Simulation summary

r²SCAN gives Zr4RhGa in I422 an optical absorption per unit volume of a small spherical particle in water between 400 and 700 nm of 15 μm²/μm³ and an optical absorption per unit volume of a small spherical particle in water between 700 and 1350 nm of 4.1 μm²/μm³.
r²SCAN gives CaAg2Al5 in Immm an optical absorption per unit volume of a small spherical particle in water between 400 and 700 nm of 9.2 μm²/μm³ and an optical absorption per unit volume of a small spherical particle in water between 700 and 1350 nm of 4.4 μm²/μm³.
r²SCAN gives RuRh3 in Pm-3m an optical absorption per unit volume of a small spherical particle in water between 400 and 700 nm of 5.9 μm²/μm³ and an optical absorption per unit volume of a small spherical particle in water between 700 and 1350 nm of 1.5 μm²/μm³.
r²SCAN predicts that Ni3Cu in P-6m2 has an optical absorption per unit volume of a small spherical particle in water between 400 and 700 nm of 15 μm²/μm³ and an optical absorption per unit volume of a small spherical particle in water between 700 and 1350 nm of 3.4 μm²/μm³.
r2SCAN+rVV10 gives Pd5InSe2 in I4/mmm an optical absorption per unit volume of a small spherical particle in water between 400 and 700 nm of 16 μm²/μm³ and an optical absorption per unit volume of a small spherical particle in water between 700 and 1350 nm of 3.6 μm²/μm³.
r²SCAN predicts that Y3Mg3Cu2Ga in P-62m has an optical absorption per unit volume of a small spherical particle in water between 400 and 700 nm of 21 μm²/μm³ and an optical absorption per unit volume of a small spherical particle in water between 700 and 1350 nm of 5.5 μm²/μm³.
r²SCAN gives Sc4PdIn12 in Im-3m an optical absorption per unit volume of a small spherical particle in water between 400 and 700 nm of 13 μm²/μm³ and an optical absorption per unit volume of a small spherical particle in water between 700 and 1350 nm of 3.9 μm²/μm³.
r²SCAN gives Zr4NS in I41md an optical absorption per unit volume of a small spherical particle in water between 400 and 700 nm of 15 μm²/μm³ and an optical absorption per unit volume of a small spherical particle in water between 700 and 1350 nm of 5.9 μm²/μm³.